First-principles data

AlFeO3 in No. 38 by PBEsol+SOC (remark: not the ground state) → net moment 3.43 μB/formula unit
Ac4N7 in No. 2 by r2SCAN → net moment 0.00 μB/formula unit
GdYFe2O6 in No. 26 by HSE06 (remark: the magnetic order is undecided) → net moment 0.00 μB/formula unit
Ca2CoO2Br2 in No. 139 by r²SCAN+U+rVV10 → net moment 0.00 μB/formula unit
Cu5Zn2Ge in No. 6 by r2SCAN → net moment 0.00 μB/formula unit
CoGa3 in No. 136 by r²SCAN+D4 → net moment 0.00 μB/formula unit
MoN8 in P4/mcc by r2SCAN → net moment 0.00 μB/formula unit
In2V2Te5 in P63mc by r²SCAN+rVV10 → net moment 4.00 μB/formula unit
Cu3SiH in No. 221 by PBEsol → net moment 0.00 μB/formula unit
CsSn2VBr8 in No. 2 by r²SCAN+U+rVV10 → net moment 2.00 μB/formula unit
Li3Ni4SnO8 in No. 2 by r2SCAN (remark: another spin order may be lower) → net moment 1.01 μB/formula unit
Co5Ni3 in No. 119 by PBEsol → net moment 10.17 μB/formula unit